compound	space group	theory	result
LiNiSn	Pnma	r²SCAN	calculated density 6.06 g/cc; formation energy with respect to competing phases 29 meV atom⁻¹; electronic DOS g(E_F) 0.39 per eV per atom
ScZr4N4	I4/m	r²SCAN	calculated density 6.41 g/cc; formation energy with respect to competing phases 44 meV atom⁻¹; crystal binding energy relative to isolated atoms 6.88 eV/atom; electronic DOS g(E_F) 0.37 per eV per atom